Computed values

3R-AgScO2 was studied in the study of doping limits (r2SCAN, against HSE06's band edges), where its n-type Fermi-level pinning position below the conduction band edge equals 1.07 eV.